{"formula": "hexagonal BaSrZn4", "sg": "P6/mmm, hexagonal", "xc": "PBEsol", "bulk modulus [GPa]": 37}
{"formula": "rhombohedral Ba4CoO6", "sg": "R-3c, rhombohedral", "xc": "r2SCAN", "bulk modulus [GPa]": 84}
{"formula": "orthorhombic V3C", "sg": "Cmcm, orthorhombic", "xc": "r2SCAN", "bulk modulus [GPa]": 259}
{"formula": "tetragonal LaAgIn5", "sg": "P4/mmm, tetragonal", "xc": "r2SCAN", "bulk modulus [GPa]": 56}
{"formula": "trigonal ZrNbMo4", "sg": "P-3m1, trigonal", "xc": "HSEsol", "bulk modulus [GPa]": 230}
{"formula": "CuFeRh2O5", "sg": "P-6m2", "xc": "r2SCAN+U", "bulk modulus [GPa]": 201}
{"formula": "orthorhombic Nb2CoSi2", "sg": "Immm, orthorhombic", "xc": "r2SCAN", "bulk modulus [GPa]": 215}
{"formula": "hexagonal Hf3ZrTi5", "sg": "P-62m, hexagonal", "xc": "LDA", "bulk modulus [GPa]": 123}
{"formula": "Rb6HgS4", "sg": "P63mc", "xc": "r2SCAN+rVV10", "bulk modulus [GPa]": 23}
{"formula": "rhombohedral Y8NSe4S3", "sg": "R-3m, rhombohedral", "xc": "r2SCAN", "bulk modulus [GPa]": 92}
{"formula": "monoclinic VZnCd2Pb3", "sg": "C2/m, monoclinic", "xc": "SevenNet-l3i5 (machine-learned potential)", "remark": "not the ground state", "bulk modulus [GPa]": 37}
{"formula": "orthorhombic Ca3Pt3Al", "sg": "Cmcm, orthorhombic", "xc": "r2SCAN", "bulk modulus [GPa]": 77}
{"formula": "AgZnGaTe3", "sg": "I-42d", "xc": "r2SCAN+rVV10", "bulk modulus [GPa]": 50}
{"formula": "CaTi4O8", "sg": "C2/m", "xc": "r2SCAN+U", "bulk modulus [GPa]": 93}
{"formula": "Sr2BeGe2O7", "sg": "P-421m", "xc": "r2SCAN", "bulk modulus [GPa]": 101}
{"formula": "triclinic K3NpMo2O10", "sg": "P-1, triclinic", "xc": "r2SCAN", "bulk modulus [GPa]": 30}
{"formula": "RhIr2InB", "sg": "P4/mmm", "xc": "r2SCAN", "bulk modulus [GPa]": 242}
{"formula": "orthorhombic FePd4Au", "sg": "Pmmm, orthorhombic", "xc": "r2SCAN", "bulk modulus [GPa]": 178}
{"formula": "NaNd2IrO6", "sg": "P21/c", "xc": "r2SCAN", "bulk modulus [GPa]": 126}
{"formula": "trigonal Cs2PbF6", "sg": "P-3m1, trigonal", "xc": "r2SCAN", "bulk modulus [GPa]": 24}
{"formula": "hexagonal MgLu2N", "sg": "P63/mmc, hexagonal", "xc": "PET-OMat-S (machine-learned potential)", "bulk modulus [GPa]": 62}
{"formula": "RbNaH2I4", "sg": "I222", "xc": "HSE06", "bulk modulus [GPa]": 7}
{"formula": "rhombohedral KBa7Bi3Se3", "sg": "R3, rhombohedral", "xc": "r2SCAN", "bulk modulus [GPa]": 27}
{"formula": "trigonal Ni15Ti4O24", "sg": "P-3m1, trigonal", "xc": "r2SCAN", "bulk modulus [GPa]": 198}